Q: What does r²SCAN give for the (10-11) surface of WY2Ba3O9 [P-3m1, trigonal] (terminated by Y over 2 O, from the bulk band edges)?
A: The surface ionization energy is 3.86 eV.

Task: estimate the HSE result for the (111) surface of PdPb2Br6 [P21/c, monoclinic] (terminated by Br over Br and Br, from the bulk band edges).
Answer: surface ionization energy 7.24 eV

Q: What does r²SCAN give for the (101) surface of GaPt2Ti2Sb [I-42d, tetragonal] (terminated by TiSb over Pt and TiGa, from the bulk band edges)?
A: The surface ionization energy is 4.55 eV.

Task: estimate the r²SCAN result for the (101) surface of Bi4Nb2O11 [P-1] (ending in 2 O (out of BiO2) over Bi (out of BiO2) and Bi, from the bulk band edges).
Answer: surface ionization energy 5.68 eV

Task: estimate the HSE result for the (110) surface of BiAl2As [I-42d, tetragonal] (terminated by Al over BiAs, from the bulk band edges).
Answer: surface ionization energy 5.04 eV

Q: What does HSE give for the (114) surface of Bi2GdO4Cl [P4/mmm, tetragonal] (terminated by BiO2 over GdCl, from the bulk band edges)?
A: The surface ionization energy is 6.13 eV.

Task: estimate the r²SCAN+U result for the (100) surface of SrMo2O16P4 [P21/c, monoclinic] (terminated by O over half a layer of O, O, Mo and P, from the bulk band edges).
Answer: surface ionization energy 8.56 eV

Task: estimate the HSE result for the (010) surface of MnBaS2 [Cmcm, orthorhombic] (terminated by S over Ba, from the bulk band edges).
Answer: surface ionization energy 6.07 eV